Compound; Symmetry; Method; Remark; Result
YRuIr; Imma; r2SCAN+SOC; -; conventional cell volume (12 atoms) 212.9 Å³
ordered Ta0.5Nb0.5N; P3m1; PBE; -; "conventional cell volume (4 atoms) 52.76 Å³; volume per atom 13.19 Å³"
Sr3TlN; C2/m; r2SCAN; -; conventional cell volume (20 atoms) 625.0 Å³
SrPdP2O7; Imma; r2SCAN; -; conventional cell volume (44 atoms) 597.5 Å³
FeCo2Al4; I4/mmm; r2SCAN; -; conventional cell volume (14 atoms) 182.7 Å³
SrIn2O4; Pnma; PBE0; -; "conventional cell volume 370.2 Å³; number of atoms in the cell 28; volume per atom 13.22 Å³"
CdIn2GeN4; I-4; r2SCAN; -; conventional cell volume (Z = 2) 229.1 Å³
Mn5O8; C2/m; r2SCAN+rVV10; -; conventional cell volume (26 atoms) 264.9 Å³
SnS; P6_3mc; rev-vdW-DF2; doubtful; "conventional cell volume 105.1 Å³; number of formula units Z 2; volume per atom 26.28 Å³"
Ni2BiSbO8; Imm2; PBEsol; -; "conventional cell volume (Z = 2) 264.8 Å³; volume per atom 11.03 Å³"
vacancy-ordered double perovskite Cs2SnCl6; Fm-3m; r2SCAN+rVV10; -; conventional cell volume (36 atoms) 1088 Å³
Ba2BiBr; C2/m; r2SCAN; -; "conventional cell volume 349.4 Å³; number of atoms in the cell 8"
TaSi5C6; P3m1; r2SCAN; -; "conventional cell volume (12 atoms) 132.1 Å³; volume per atom 11.01 Å³"
Ti2SiGe; Pmmm; PBEsol; -; "conventional cell volume 59.50 Å³; number of formula units Z 1; volume per atom 14.88 Å³"
Sc7Pb3; I4/mmm; r2SCAN; -; "conventional cell volume 482.8 Å³; number of atoms in the cell 20"
W2Nb2Se7Te; Pm; r2SCAN+D3(BJ); -; "conventional cell volume 262.4 Å³; number of atoms in the cell 12"